Simulation summary

DFT (r2SCAN) predicts that La8Zn2Sn in #12 has a bandwidth of hyperbolic dispersion of 0.00 eV and an average interband ε₂ between 800 and 2500 nm of 54.
DFT (r2SCAN) predicts that Y2MgAu3Ga4 in #115 has a bandwidth of hyperbolic dispersion of 0.00 eV and an average interband ε₂ between 800 and 2500 nm of 28.
DFT (r2SCAN) gives Mg2Rh3Si in #65 a bandwidth of hyperbolic dispersion of 0.00 eV and an average interband ε₂ between 800 and 2500 nm of 26.
DFT (r2SCAN) predicts that Sr2LaPd4Ge4 in Immm has a bandwidth of hyperbolic dispersion of 0.00 eV and an average interband ε₂ between 800 and 2500 nm of 31.
DFT (r2SCAN) gives Ba2Pd4SnGe3 in #115 a bandwidth of hyperbolic dispersion of 0.00 eV and an average interband ε₂ between 800 and 2500 nm of 37.
DFT (r2SCAN) gives Mg3Pd2Ga4 in #12 a bandwidth of hyperbolic dispersion of 0.00 eV and an average interband ε₂ between 800 and 2500 nm of 44.
DFT (r2SCAN) predicts that YPtZn in #62 has a bandwidth of hyperbolic dispersion of 0.00 eV and an average interband ε₂ between 800 and 2500 nm of 41.
DFT (r2SCAN) gives SrCaAg in #12 a bandwidth of hyperbolic dispersion of 0.00 eV and an average interband ε₂ between 800 and 2500 nm of 20.
DFT (r2SCAN) predicts that Ca5Ag4Zn in #123 has a bandwidth of hyperbolic dispersion of 0.00 eV and an average interband ε₂ between 800 and 2500 nm of 7.2.